Compound; Symmetry; Functional; Remark; Result
orthorhombic SnPb3Se4; #65; GGA-PBEsol; -; cell volume V (16 atoms) 446.4 Å³
Hg3CdTe4; P-43m; r2SCAN meta-GGA; -; "cell volume V (8 atoms) 283.5 Å³; volume per atom 35.44 Å³"
Sn3GeC10; R3m; GGA-PBEsol; -; "cell volume V (hexagonal axes) 461.5 Å³; number of formula units Z 3; volume per atom 10.99 Å³"
B1 calcia; -; r2SCAN meta-GGA; -; cell volume V (Z = 4) 110.2 Å³
trigonal Ag2SrBaSb2; #164; GGA-PBEsol; -; "cell volume V 173.0 Å³; number of atoms in the cell 6"
tetragonal Al2Ba2O5; #123; SevenNet-0 (machine-learned potential); -; "cell volume V 124.4 Å³; number of formula units Z 1"
tetragonal InBa4; #87; PET-OMAD-S (machine-learned potential); -; cell volume V (10 atoms) 495.9 Å³
trigonal LaPbCsF6; #143; r2SCAN+rVV10; -; "cell volume V (9 atoms) 150.7 Å³; volume per atom 16.74 Å³"
BaMnSb; P4/nmm; GGA-PBEsol; not the ground state; "cell volume V (Z = 2) 169.0 Å³; volume per atom 28.16 Å³"
tetragonal CrTi2Mg; #123; SevenNet-0 (machine-learned potential); -; cell volume V (4 atoms) 68.15 Å³
monoclinic LaNa2SbTe3S; #6; r2SCAN meta-GGA; -; cell volume V (Z = 1) 252.2 Å³
triclinic Sn2Hg3Rb2S8; #2; r2SCAN+D3(BJ)-ATM; -; "cell volume V (15 atoms) 427.0 Å³; volume per atom 28.47 Å³"